Computed values

C40H24CuN6O6 (P-1) by r²SCAN+rVV10 -> spontaneous magnetization 0.014 T
Cu2CoLa4 (#12) by DFT (r2SCAN) -> spontaneous magnetization 0.014 T, spin polarisation at the Fermi level 22 %